Simulation summary

compound	symmetry	method	result
VCuCs₂Cl₆	P-3m1	r²SCAN+U+rVV10	volume of the conventional unit cell 260.2 Å³; number of formula units Z 1
GaGeSb	P-3m1	vdW-DF2	unit cell volume 187.1 Å³; number of atoms in the cell 6
Ga₃InCd₂O₈	R-3m	DFT (PBEsol)	unit cell volume (hexagonal axes) 503.6 Å³; number of formula units Z 3; volume per atom 11.99 Å³
Na2SnBi5	I4/mmm	WC	conventional cell volume (16 atoms) 472.1 Å³
bismuthinite (Bi2S3)	Pnma	HSE06+D3(BJ)	cell volume V (Z = 4) 472.3 Å³
CoV	P4/nmm	PET-OMat-S (machine-learned potential)	volume of the conventional unit cell (4 atoms) 47.87 Å³
WAg2Co	Cmcm	MACE-MPA-0 (machine-learned potential)	conventional cell volume (Z = 4) 247.8 Å³
Nb₆TiZr₂	Fmmm	HSE06 hybrid DFT	cell volume V 683.2 Å³; number of formula units Z 4
Zn₄MgO₅	R3m	DFT (PBE)	cell volume V (hexagonal axes) 373.0 Å³; number of formula units Z 3
ordered In₀.₅Al₀.₅P	P-4m2	PET-OMat-S+D3(BJ) (machine-learned potential)	unit cell volume 90.77 Å³; number of atoms in the cell 4
TaAg₃Se₂Te₂	Cmm2	r2SCAN meta-GGA	unit-cell volume 506.6 Å³; number of formula units Z 2
Si	-	GFN1-xTB (tight binding)	unit cell volume 175.9 Å³; number of atoms in the cell 8
ordered Sn₀.₆₂₅Si₀.₃₇₅	P-43m	r2SCAN meta-GGA	cell volume V 232.5 Å³; number of atoms in the cell 8; volume per atom 29.06 Å³
Au₂Rb₂I₅Cl	Cm	DFT (PBEsol)	volume of the unit cell 747.3 Å³; number of formula units Z 2; volume per atom 37.36 Å³
SnCs₂TeSe₂	C2/m	r2SCAN meta-GGA	cell volume V 1044 Å³; number of formula units Z 4
CdPbSSe	R3m	r2SCAN meta-GGA	unit-cell volume (hexagonal axes) 297.9 Å³; number of formula units Z 3; volume per atom 24.82 Å³
NaKCs₆S₄	I-42m	WC	unit-cell volume 943.8 Å³; number of formula units Z 2; volume per atom 39.32 Å³
ordered Ga₀.₅Al₀.₅As	Pmn2₁	GFN1-xTB (tight binding)	unit-cell volume 182.4 Å³; number of atoms in the cell 8
FeNb₅	P4/mmm	MEAM (force field)	unit cell volume (Z = 1) 101.1 Å³
orthorhombic perovskite ZrCaS₃	-	r2SCAN meta-GGA	cell volume (20 atoms) 445.2 Å³
TiWS₂Se₂	P-6m2	r²SCAN+D3(BJ)	conventional cell volume 118.6 Å³; number of atoms in the cell 6
FeCuAgO₄	C2/m	r²SCAN+U	volume of the unit cell 327.6 Å³; number of atoms in the cell 28
Al₂Zr	P6/mmm	HSE06 hybrid DFT	unit-cell volume (Z = 1) 53.63 Å³
CuPd₃	Pmm2	HSEsol+SOC	unit cell volume (Z = 1) 55.44 Å³
Ga₂VSc	Pmmm	DFT (PBEsol)	unit cell volume 62.16 Å³; number of formula units Z 1
PdGd	Cmcm	vdW-DF2	volume of the unit cell (Z = 4) 202.4 Å³
CoSi	Pnma	DFT (PBEsol)	volume of the conventional unit cell 90.20 Å³; number of atoms in the cell 8; volume per atom 11.28 Å³
HfMnBi₂S₆	P2₁/c	r²SCAN+rVV10	unit-cell volume (Z = 2) 436.4 Å³
Au₂Mo₃Ta	Amm2	MS-PBEl	cell volume 195.1 Å³; number of formula units Z 2
MgHfRh4Zn2	P4/mmm	DFT-LDA	unit cell volume (8 atoms) 111.7 Å³; volume per atom 13.96 Å³
CsCl-type ReTi	-	AM05	cell volume V (2 atoms) 29.26 Å³
YbIn2O4	R-3m	PET-OMat-S (machine-learned potential)	cell volume (hexagonal axes, Z = 3) 321.0 Å³